First-principles data

With r²SCAN+rVV10, we obtain for Rb3PaNp3S8 [No. 166] a hole mass (in the ab plane) of 12 m_e.

With DFT (r2SCAN), we obtain for AuGaS2 [No. 166] (300 K) a frequency below which heat is carried in 100 nm grains (50%) of 70 cm-1 and a frequency below which heat is carried in 100 nm grains (90%) of 200 cm-1.

Calculations on the (110) surface of NH4ZnF3 [P-4m2] with r²SCAN+rVV10 yield a surface energy of 0.6 J/m2.

With hybrid DFT (HSE06), we obtain for FrHfCl14 [P1] a calculated band gap of 0.1 eV.

With r²SCAN+rVV10, we obtain for ordered Cd0.25Hg0.75Te [No. 121] ((100)-plane biaxial strain: +1%) an energy relative to the unstrained cell of 0.709 meV/atom and a mean in-plane stress, positive in tension of 0.336 GPa.

Calculations on Ba2ZnSbAs [No. 11] (300 K) with r²SCAN+rVV10 yield a lattice thermal conductivity within one 100 nm grain (a) of 0.55 W/(m K), a lattice thermal conductivity within one 100 nm grain (b) of 1.8 W/(m K) and a lattice thermal conductivity within one 100 nm grain (c) of 0.71 W/(m K).

With hybrid DFT (HSE06), we obtain for the MgHf2O5 (001) surface [No. 63] (terminated by O over HfO, from the bulk band edges) a surface electron affinity of 1.0 eV.

Calculations on CrS [No. 194] with BEEF-vdW (remark: not the ground state) yield a lowest optical phonon at the zone centre (negative if imaginary) of 145.6 cm⁻¹.

Calculations on ordered CaMg0.5Zn0.5 [No. 123] with DFT (r2SCAN) yield a nearest neighbours (Ca–Mg) of 3.30 Å and a nearest neighbours (Ca–Zn) of 3.30 Å.

With r²SCAN+U+rVV10, we obtain for RbV4Cl11 [Pmma] a magnetisation of 0.31 T and a spin polarisation at Fermi level of 100 %.

Calculations on Mg2AgZn3 [No. 166] with DFT (r2SCAN) yield a permittivity at 633 nm (ε1) of -21 and a permittivity at 633 nm (ε2) of 29.

Calculations on Ba5P8 [No. 12] with r²SCAN+rVV10 yield a gap slope with pressure of 61.5 meV/GPa, a calculated gap slope with log volume of -2.65 eV, a calculated least direct gap slope with log volume of 1.98 eV and a hydrostatic bulk modulus of 43.0 GPa.

With HSE06 with spin–orbit coupling, we obtain for holes in NH4BePO4 [Pna21] a highest power factor over relaxation time (300 K) of 9.5 ×10¹⁰ W/(m K² s), a highest power factor over relaxation time (600 K) of 14 ×10¹⁰ W/(m K² s) and a highest power factor over relaxation time (900 K) of 15 ×10¹⁰ W/(m K² s).

Calculations on Sc3ZnN [No. 63] with hybrid DFT (HSE06) yield a volume of 17 Å³/atom.

Calculations on Cs3Rb4KF8 [No. 166] with r²SCAN with spin–orbit coupling yield a valence spin splitting of 0.00 meV, a valence spin splitting coefficient α of 0.00 eV Å, a conduction spin splitting of 0.00 meV and a conduction spin splitting coefficient α of 0.00 eV Å.

With r²SCAN+rVV10, we obtain for Sr2Pt3AgBi4 [P-4m2] a width of hyperbolic range of 0.00 eV and a mean interband ε2 from 800 to 2500 nm of 33.

Calculations on C18H15AlCl3P [No. 2] with r²SCAN+rVV10 yield a formation energy of -0.2 eV/atom.

With DFT (r2SCAN), we obtain for YMgZr [No. 59] a plasma frequency of 2.91 eV, a rms Fermi velocity of 3.29 ×10⁵ m/s, a resistivity times mean free path of 20.8 ×10⁻¹⁶ Ω m², a lowest plasma frequency of 2.10 eV, a highest plasma frequency of 3.59 eV and a resistivity times mean free path along best axis of 12.9 ×10⁻¹⁶ Ω m².

Calculations on CuMgZn2Se4 [No. 121] (300 K) with DFT (r2SCAN) yield a frequency below which heat is carried in 100 nm grains (50%) of 51 cm-1 and a frequency below which heat is carried in 100 nm grains (90%) of 107 cm-1.

With HSE06 with spin–orbit coupling, we obtain for n-type conduction in scheelite-type CaWO4 a Seebeck coefficient at 300 K (doping 1e+18 per cm³) of -658 μV/K, a Seebeck coefficient at 300 K (doping 1e+19 per cm³) of -460 μV/K, a Seebeck coefficient at 300 K (doping 1e+20 per cm³) of -266 μV/K and a Seebeck coefficient at 300 K (doping 1e+21 per cm³) of -108 μV/K.

Calculations on S on Sn's site in HfSnS3 [Pnma] (in the growth that favours it most) with r²SCAN+rVV10 with HSE06 band edges (remark: further charges may be stable) yield a formation energy with Fermi level at valence band top (charge +2) of 1.75 eV, a formation energy with Fermi level at valence band top (charge +1) of 1.98 eV and a formation energy with Fermi level at valence band top (charge 0) of 2.18 eV.

With MACE-MPA-0 (machine-learned potential), we obtain for Fe7Al2 [No. 164] ((0001)-plane biaxial strain: +2.4%) a lowest optical phonon at the zone centre (negative if imaginary) of 114.4 cm⁻¹.

Calculations on a neutral Sb interstitial in In3Al3P4Sb2 [P1] (48-atom cell) with hybrid DFT (HSE06) yield a calculated widest gap near the Fermi level of 0.482 eV, a calculated gap between filled and empty levels of 0.482 eV, a net spin moment of the cell of 1 μB and a largest spin moment on one atom of 0.201 μB.

Calculations on Nb2V [No. 139] with DFT (r2SCAN) (remark: metallic, and in good metals electrons carry most of the heat) yield a bulk over shear modulus of 4.69, a longitudinal sound speed of 5.01 km/s, a transverse sound speed of 2.04 km/s, a mean sound speed of 2.31 km/s, a Debye temperature of 269 K and a minimum lattice thermal conductivity of 0.77 W/(m K).

Calculations on BiNiO3 [P-1] with r²SCAN+U yield a mean on site force constant (Bi) of 273 N/m, a mean on site force constant (Ni) of 196 N/m and a mean on site force constant (O) of 160 N/m.

Calculations on NH4BF4 [Pnma] with r²SCAN+rVV10 shifted to the HSE06 gap yield a refractive index at long wavelengths of 1.37, an electronic permittivity of 1.88, a refractive index at 589 nm of 1.38, a birefringence at long wavelengths of 0.009, a birefringence at 589 nm of 0.009 and a Abbe number of 140.

Calculations on a Cl atom occupying an O lattice site (Cl_O) in tetragonal BaWO4 with r²SCAN with HSE06 band edges yield a transition level above valence band (+1/0) of 4.00 eV, a transition level below conduction band (+1/0) of 2.32 eV, a transition level above valence band (0/-1) of 5.33 eV and a transition level below conduction band (0/-1) of 0.98 eV.

Calculations on Ti4Mo3Ni [No. 47] with DFT (r2SCAN) yield a nearest neighbours (Ti–Mo) of 2.63 Å and a nearest neighbours (Ti–Ni) of 2.63 Å.

Calculations on Ti3O5 [No. 12] (600 K) with r²SCAN+U yield a lattice thermal conductivity of 4.6 W/(m K), an isotopically pure lattice thermal conductivity of 4.6 W/(m K), a lattice thermal conductivity in 100 nm grains of 3.9 W/(m K), a lattice thermal diffusivity of 1.3 mm²/s, an isochoric heat capacity of 3.40 MJ/(m³ K) and a heat capacity weighted anharmonic linewidth percent of frequency of 4.7.

Calculations on the IrSbSe4 (100) surface [No. 12] (terminated by Se over Se and IrSb, from the bulk band edges) with r²SCAN+rVV10 yield a surface electron affinity of 4.9 eV.

Calculations on hcp Zn [No. 194] with MS2 yield an isotropic shear modulus of 47.3 GPa, an isotropic Young's modulus of 120 GPa, an isotropic Poisson's ratio of 0.270, an elastic constant C11 of 220 GPa and an elastic constant C12 of 60.4 GPa. Measurements on it find a shear modulus of 42 GPa (hcp), a Young's modulus of 105 GPa (rolled), a Poisson's ratio of 0.249 (A3), a C11 of 163.5 GPa (single crystal) and a C12 of 34.2 GPa (hcp).

Calculations on electrons in Ag2Ti4O9 [C2/m] with r²SCAN with spin–orbit coupling yield a Seebeck coefficient at 300 K (doping 1e+18 per cm³) of -662 μV/K, a Seebeck coefficient at 300 K (doping 1e+19 per cm³) of -463 μV/K, a Seebeck coefficient at 300 K (doping 1e+20 per cm³) of -263 μV/K and a Seebeck coefficient at 300 K (doping 1e+21 per cm³) of -44 μV/K.